DFT results

Compound	Space group	Case	Theory	Remark	Result	expt.
lanthanum arsenate	I4$_{1}$/amd, #141	temperature: 300	r2SCAN	-	largest eigenvalue of κ$_{lat}$ (r2SCAN, phonon BTE, T = 300 K) 11.66 W/(m·K); κ$_{L}$ (avg., isotopically pure, 300 K, r2SCAN-BTE) 9.22 W/(m·K); Γ$_{4ph}$/Γ$_{total}$ of heat-carrying phonons at 300 K (r2SCAN, BTE) 6.3 %; Λ at κ$_{cum}$/κ$_{L}$ = 0.5 (r2SCAN phonon BTE, 300 K) 33.7 nm; BTE-calculated LTC along the a axis at 300 K using r2SCAN 7.99 W/(m·K); lattice contribution to the thermal conductivity along b at 300 K (Boltzmann transport, r2SCAN meta-GGA) 7.99 W/(m·K)	-
SnInBiTe$_{4}$	-	free-standing 2D crystal, uniaxial Δa/a$_{0}$ = +2%, with a the shortest lattice vector	AM05	doubtful	electron affinity χ 4.77 eV	-
CaLaMgZn	P4mm, #99	-	r2SCAN	-	G-modulus 15.6 GPa; Young modulus 40.4 GPa; Poisson ratio (ν) 0.30; crystallographic density D$_{x}$ 3.92 g/cc; bulk modulus B 33.4 GPa; Ranganathan–Ostoja-Starzewski anisotropy index 3.7	-
CsTlCaCl$_{6}$	P312, #149	-	r²SCAN+rVV10	-	per-atom electron population of the occupied Cs(5p) states 6.0; barycentre of the filled part of the Cs 5p band referenced to the valence band edge E$_{v}$ -5.49 eV; per-atom electron population of the occupied Tl(6s) states 1.0; barycentre of the filled part of the Tl 6s band referenced to the valence band edge E$_{v}$ -5.23 eV; per-atom electron population of the occupied Tl(6p) states 1.3; per-atom electron population of the occupied Cl(3p) states 5.6	-
AgCuAlGaSe$_{2}$Te$_{2}$	P2, #3	(2+2) SL	r2SCAN	-	calculated bandgap energy 0.92 eV	-
Ti$_{2}$WO$_{6}$	P$\bar{3}$1m, #162	-	r²SCAN+U+rVV10	-	formation energy from the elements -2.83 eV/atom	-
Na$_{2}$Cu$_{7}$O$_{2}$(SeO$_{3}$)$_{4}$Cl$_{4}$	P$\bar{1}$, #2	-	r2SCAN	-	J$_{s}$ 0.074 T	-
Sn$_{2}$Ge$_{3}$SSe$_{4}$	R3m, #160	(10$\bar{1}$0) plane strained biaxially by -1.2%	MACE-MPA-0 (machine-learned potential)	-	V/N 24.4 Å^3/atom	-
Zn$_{2}$SnP$_{2}$Te	I$\bar{4}$m2, #119	temperature: 300	Boltzmann equation in PET-MAD, on a structure that the potential relaxed and DFT didn't	-	coherence fraction κ$_{C}$/κ$_{L}$ at 300 K (MLIP, BTE) 0.00 %; four-phonon scattering rate normalized to the total rate for heat-carrying phonons at 300 K (BTE with MLP force constants) 15.0 %; Λ at κ$_{cum}$/κ$_{L}$ = 0.5 (MLP-based phonon BTE, 300 K) 252.5 nm; lattice thermal conductivity along the a axis at 300 K from the Boltzmann transport equation with a machine learning interatomic potential 23.45 W/(m·K); κ$_{L}$ along b at 300 K (BTE, MLIP) 23.45 W/(m·K); c-axis lattice thermal conductivity at 300 K from the Boltzmann transport equation with a machine-learned potential 13.99 W/(m·K)	-
gallium(II) sulfide	R$\bar{3}$m, #166	-	r²SCAN+rVV10	-	bulk modulus 36 GPa	GaS (P63/mmc): bulk modulus = 37 GPa
CeHf3O8	P-1	electrons	HSE06+SOC	The electrons are so heavy that they may hop rather than move in bands, which the calculation assumes	maximum PF/τ at 300 K 0.79 ×10¹⁰ W/(m K² s); maximum PF/τ at 600 K 0.62 ×10¹⁰ W/(m K² s); maximum PF/τ at 900 K 0.52 ×10¹⁰ W/(m K² s)	-
BaZr$_{4}$(AsO$_{4}$)$_{6}$	R$\bar{3}$, #148	-	r2SCAN	-	per-atom electron population of the occupied Ba(5p) states 5.9; barycentre of the filled part of the Ba 5p band referenced to the valence band edge E$_{v}$ -10.19 eV; per-atom electron population of the occupied Zr(4d) states 1.7; barycentre of the filled part of the Zr 4d band referenced to the valence band edge E$_{v}$ -3.05 eV; per-atom electron population of the occupied As(4s) states 0.5; barycentre of the filled part of the As 4s band referenced to the valence band edge E$_{v}$ -7.98 eV	-
V$_{3}$Si$_{2}$O$_{8}$	C2, #5	-	r²SCAN+U	-	site magnetic moment (max.) 1.82 μ_B; J$_{s}$ 0.00 T; energy change from FM to the most stable non-FM ordering -125 meV per magnetic atom	-
Eu$_{2}$Zn$_{7}$Al	P$\bar{4}$m2, #115	-	AM05+U	-	calculated bandgap energy 0.00 eV	-
BaTiV$_{2}$O$_{8}$	C2/m, #12	p-type conduction	HSE06+SOC	-	Seebeck coefficient at 600 K and a carrier concentration of 1e+18 cm⁻³ 736 uV/K; Seebeck coefficient at 600 K and a carrier concentration of 1e+19 cm⁻³ 538 uV/K; Seebeck coefficient at 600 K and a carrier concentration of 1e+20 cm⁻³ 340 uV/K; Seebeck coefficient at 600 K and a carrier concentration of 1e+21 cm⁻³ 148 uV/K	-
MgGa$_{2}$	Cmmm, #65	-	r2SCAN	-	unscreened Drude plasma energy 8.96 eV; smallest principal value of unscreened ħω_p 8.72 eV; lowest plasmon energy 13.53 eV; plasmonic quality factor −ε$_{1}$/ε$_{2}$ at 633 nm 1.7; solar absorptivity of the opaque material 13 %; visible light transmission (VLT) through a 10 nm film 11 %	-